First-principles data

At the PBEsol+DMFT level, rhombohedral Fe3Sn2 (No. 166) (uniaxial strain ∥ [0001]: +1%) shows an electronic heat capacity coefficient of 122.30 mJ/(mol K²).
At the r2SCAN meta-GGA level, cubic VWCrMn (No. 216) shows an energy above the hull (EAH) of 137 meV atom⁻¹, a cohesive energy of the solid of 4.81 eV atom⁻¹, a N(EF) of 0.36 per eV per atom, an unrenormalised electronic heat capacity coefficient of 3.36 mJ/(mol K²), a mass density of 10.98 g/cm^3 and an E_form (SOC) of 0.029 eV atom⁻¹.